Ag2CdGeTe3Se (space group Cm) by HSE06+D3 → unit cell volume 466.1 Å³, number of atoms in the cell 16
Rb2AsPSe6 (space group Imm2) by PBEsol+D3(BJ) (remark: doubtful: it relaxed to a cell whose proportions differ from the given one's by over 8%) → volume of the conventional unit cell (Z = 2) 538.1 Å³
Tl2ThSnS4 (space group P2/m) by DFT (PBEsol) → unit cell volume (8 atoms) 215.7 Å³
Cu3PS4 (space group I-42m) by HSEsol → unit-cell volume 271.0 Å³, number of atoms in the cell 16
pyrite-type ZnO2 by hybrid DFT (HSE06) → volume of the conventional unit cell 116.5 Å³, number of atoms in the cell 12, volume per atom 9.710 Å³
SnGe6C (space group P3m1) by DFT-LDA → unit-cell volume (8 atoms) 166.8 Å³, volume per atom 20.85 Å³
Sc5RhPd4 (space group P4/mmm) by MACE-MPA-0 (machine-learned potential) → volume of the conventional unit cell (10 atoms) 178.9 Å³, volume per atom 17.89 Å³
CsAgCu2S2 (space group C2/m) by r2SCAN+rVV10 → cell volume V (12 atoms) 327.8 Å³
RbAuBr3 (space group I4/mmm) by r2SCAN+rVV10 → unit-cell volume (20 atoms) 648.0 Å³, volume per atom 32.40 Å³
Ag6Au5 (space group C2/m) by DFT (r2SCAN) → conventional cell volume 397.3 Å³, number of formula units Z 2
bcc In by DFT (PBE) → volume of the conventional unit cell (2 atoms) 55.86 Å³
Ni2ZrS4 (space group C2/m) by r2SCAN+rVV10 → unit cell volume 244.6 Å³, number of atoms in the cell 14